{"formula": "NaLiH2", "sg": "P4/mmm", "xc": "MS2", "energy of mixing from LiH and NaH in the Fm-3m structure [meV/atom]": 65.85}